DFT (r2SCAN) predicts that Ag2SeO4 (Fddd, no. 70) has a cell volume (Z = 8) of 825.4 Å³.